Simulation summary

Formula	Symmetry	Method	Result
InAlP2	P-4m2, no. 115	GFN1-xTB (tight binding)	unit-cell volume 95.01 Å³; number of formula units Z 1; volume per atom 23.75 Å³
Cd2Al3GaS8	C2, no. 5	SevenNet-0 (machine-learned potential)	volume of the unit cell 656.6 Å³; number of formula units Z 2